Calculated properties

Si on V's site in AlVO4 (I-4) was studied in r2SCAN with HSE06 band edges (remark: further charges may be stable), where its ZPL position for electron capture by a center of charge 0 equals 2.58 eV, its Franck-Condon shift dFC for capture of an electron by a center of charge 0 equals 0.95 eV, its average phonon energy for electron capture in charge state 0 equals 94 meV, its classical barrier for electron capture by multiphonon emission at a center of charge 0 equals 0.70 eV, its PL band maximum ħω_max for radiative capture of a CBM electron in charge state 0 equals 1.63 eV and its free-to-bound emission linewidth at 300 K (electron capture in charge state 0) equals 0.72 eV. Within DFT (PBEsol), rhombohedral Ge2Sn3 (#160) is found to have an average volume per atom of 29.9 Å³ per atom. triclinic BaV3B4O12 (#1) was studied in PBEsol+U (remark: signs depend on the cell's orientation), where its piezoelectric constant d21 equals 0.1 pC/N, its piezoelectric constant d22 equals 2.3 pC/N, its piezoelectric constant d23 equals -3.1 pC/N, its piezoelectric constant d24 equals -3.1 pC/N, its piezoelectric constant d25 equals 1.6 pC/N and its piezoelectric constant d26 equals 3.8 pC/N. Within r2SCAN+rVV10, monoclinic Nb3InO9 (#4) is found to have a bulk modulus K of 120 GPa. Within r2SCAN+rVV10, melt-quenched amorphous Se0.72Ge0.19S0.09 (remark: a learned potential made the glass; this method failed its lab check; its conductivities tend to be low) is found to have a thermal conductivity (Allen-Feldman, 600 K) of 0.136 W/m-K. Within r2SCAN+rVV10, SnO2-terminated barium stannate (001) (cubic perovskite type) covered by nickel (111) (remark: this method failed a lab check: a work of adhesion's change between two substrates) is found to have a work of separation (WoS) of 1.92 J/m^2, an effective work of adhesion min(W_sep, 2γ_metal) of 1.92 J/m^2 and a contact angle of 103 degrees. ZnFe(PO4)2 (P21/m) was studied in r2SCAN+U, where its shortest P–O bond length equals 1.51 Å, its shortest Fe–O bond length equals 1.91 Å and its shortest Zn–O bond length equals 1.93 Å. Within r2SCAN meta-GGA, hexagonal GaV4GeN2 (#187) is found to have a molecular-field ordering temperature of 377 K and a total magnon bandwidth W_mag of 367 meV. monoclinic CuRbICl6 (#5) was studied in r2SCAN+rVV10, where its shortest Cu–Cl bond length equals 2.21 Å, its shortest I–Cl bond length equals 2.42 Å and its shortest Rb–Cl bond length equals 3.23 Å. Within r2SCAN+rVV10, MAX-phase Ti2AlN (0001)/tetragonal CuBSe2 (110) is found to have a minimum interfacial distance of 2.10 Å and an interface dipole of 0.48 eV. Interstitial Cl in amorphous SrTiO3 was studied in HSE06 hybrid DFT (remark: this method missed its lab check; a learned potential made the glass; only 2 of 6 sites gave a value), where its standard deviation over sites of the vertical charge transition level above the VBM, charge 0 to +1 equals 0.36 eV. monoclinic RuK2F8 (#12) was studied in r2SCAN meta-GGA, where its electron DOS mass mde equals 28 mₑ, its electron effective density of states (Nc) at 300 K equals 3.6e+21 cm^-3, its spacing of the two lowest conduction bands in the spin channel of the CBM equals 0.09 eV, its valence-band density-of-states effective mass equals 22 mₑ, its effective density of states for holes at T = 300 K equals 2.6e+21 cm^-3 and its spacing between the uppermost valence band and the next one of like spin equals 0.08 eV. tetragonal GaNb2Sb3 (#115) was studied in r2SCAN meta-GGA, where its (ρλ)_max (worst transport axis) equals 68.4 ×10⁻¹⁶ Ω m². hexagonal TiHf5S6 (#189) ((0001)-plane biaxial strain: -1%) was studied in r2SCAN-L, where its average volume per atom equals 16.6 Å³ per atom. Within r2SCAN meta-GGA, wurtzite-derived Mg2PN3 is found to have a P 3p orbital occupancy per atom of 1.3, a centre of gravity of the occupied P 3p states with respect to the top of the valence band of -6.03 eV, a N 2p orbital occupancy per atom of 4.7 and a centre of gravity of the occupied N 2p states with respect to the top of the valence band of -3.10 eV. rhombohedral Zn8CuZr3 (#160) was studied in r2SCAN meta-GGA, where its average volume per atom equals 15.8 Å³ per atom. orthorhombic CrIn2TeO8 (#65) (T = 600 K) was studied in r2SCAN meta-GGA, where its cubic anharmonic force as a percentage of the harmonic force at classical thermal displacements equals 20, its percent 4-phonon contribution to τ⁻¹ of heat-carrying phonons equals 11 and its percent of lattice heat conduction due to interband phonon tunneling equals 7. hexagonal InRhU (#189) (under biaxial strain of +1.5% in the (0001) plane, other dimensions fixed) was studied in HSE06 hybrid DFT, where its theoretical band gap Eg equals 0.00 eV. Valence-band holes in orthorhombic Ag3PO4 (#31) was studied in r2SCAN + spin-orbit coupling (remark: The undoped crystal's own electrons and holes change the coefficient by 10 μV/K or more up to 10¹⁹ per cm³ at 600 K and up to 10²⁰ at 900 K, and the second set's often at heavier doping and lower temperature too. Those values, of which some even have their sign reversed, hang on the gap, and on giving electrons and holes the same relaxation time. r2SCAN usually makes a gap too narrow. HSE06 gives these bands a gap of 1.85 eV), where its Seebeck coefficient α for a doping density of 1e+18/cm³ at 300 K equals 750 μV K⁻¹, its Seebeck coefficient α for a doping density of 1e+19/cm³ at 300 K equals 552 μV K⁻¹, its Seebeck coefficient α for a doping density of 1e+20/cm³ at 300 K equals 354 μV K⁻¹ and its Seebeck coefficient α for a doping density of 1e+21/cm³ at 300 K equals 162 μV K⁻¹. monoclinic Rh6Nb3Zr (#11) was studied in r2SCAN meta-GGA, where its Fermi-level DOS projected onto Zr 4d orbitals (per eV per Zr atom) equals 0.43, its Fermi-level DOS projected onto Nb 4d orbitals (per eV per Nb atom) equals 0.83 and its Fermi-level DOS projected onto Rh 4d orbitals (per eV per Rh atom) equals 0.50. Within r2SCAN+U, triclinic MoO2Te (#2) is found to have an elastic stiffness C11 of 171 GPa, an elastic stiffness C12 of 105 GPa, an elastic stiffness C13 of 113 GPa, an elastic stiffness C22 of 194 GPa, an elastic stiffness C23 of 97.5 GPa and an elastic stiffness C33 of 238 GPa. tetragonal Ni2YSi2 (#139) was studied in r2SCAN meta-GGA, where its (ρλ)_max (worst transport axis) equals 11.7 ×10⁻¹⁶ Ω m². Ce5Cm3N8 (R-3m) was studied in r2SCAN meta-GGA, where its Fermi-level DOS projected onto Ce 5d orbitals (per eV per Ce atom) equals 0.23, its Fermi-level DOS projected onto Ce 4f orbitals (per eV per Ce atom) equals 1.89, its Cm 6d PDOS at EF (states/eV/Cm atom) equals 0.24, its Cm 5f PDOS at EF (states/eV/Cm atom) equals 0.060 and its Fermi-level DOS projected onto N 2p orbitals (per eV per N atom) equals 0.034. orthorhombic AuZr3O (#63) was studied in r2SCAN meta-GGA, where its interband ε2 at 3 eV equals 11 and its interband ε2 at 5 eV equals 7.3. 1T-CrTe2 was studied in r2SCAN+rVV10, where its depth of the highest occupied state below the vacuum level in an isolated layer equals 5.54 eV, its work function difference ΔΦ between the two faces of a free-standing layer equals 0.00 eV, its theoretical band gap increase from bulk to freestanding monolayer equals 0.00 eV, its net magnetic moment per unit area of a freestanding monolayer equals 21.4 μB per nm² and its E_exf equals 27.5 meV Å⁻². monoclinic TaSc2C2 (#15) was studied in r2SCAN meta-GGA, where its volumetric mass density equals 6.73 g/cc, its energy relative to competing phases equals -14 meV atom⁻¹, its cohesive energy Ec equals 6.95 eV atom⁻¹ and its D(EF) equals 0.32 per eV per atom. monoclinic MoBa3O6 (#14) was studied in HSE06 hybrid DFT, where its theoretical band gap Eg equals 3.52 eV. cubic Ru2Ga2Cu3CaO12 (#201) was studied in r2SCAN+U, where its η of the EFG at Ga equals 0.00, its absolute value of eQV_zz/h at the gallium nucleus equals 2.10 MHz, its highest zero-field quadrupole resonance frequency of the Ga nuclei equals 1.05 MHz, its principal component of the electric field gradient at the ruthenium site equals -0.90 ×10²¹ V/m², its η of the EFG at Ru equals 0.00 and its absolute value of eQV_zz/h at the ruthenium nucleus equals 10.0 MHz. tetragonal Zn2TiSc (#123) was studied in r2SCAN meta-GGA, where its Fermi-level DOS projected onto Sc 3d orbitals (per eV per Sc atom) equals 0.67, its Fermi-level DOS projected onto Ti 3d orbitals (per eV per Ti atom) equals 0.77 and its Fermi-level DOS projected onto Zn 3d orbitals (per eV per Zn atom) equals 0.010. Within r2SCAN+rVV10 shifted to the HSE06 gap, rhombohedral PbTl2Po2 (#166) is found to have a theoretical excess of the optical onset over the energy gap of 0.51 eV, a photon energy at which the direct absorption coefficient reaches 10 μm⁻¹ of 1.38 eV, a direct absorption coefficient at 589 nm of 140 per μm and an ideal solar cell efficiency for a 0.5 μm thick absorber with direct absorption only of 14.1 %. Within r2SCAN0, the point defect N_O in monoclinic CuLi2O2 (#12) (1 in every 12 substituted) (remark: doubtful) is found to have a theoretical widest band gap in the vicinity of the Fermi level of 2.248 eV. CaY6Te8 (Fm-3m) was studied in r2SCAN+rVV10, where its bare conduction-electron plasma energy Ep equals 4.00 eV, its lowest-energy plasmon equals 15.82 eV, its total solar absorptance of an opaque surface equals 62 %, its visible transmittance T_vis at a film thickness of 10 nm equals 84 % and its absorptive part ε2 of the interband dielectric function averaged from 800 to 2500 nm equals 2.7.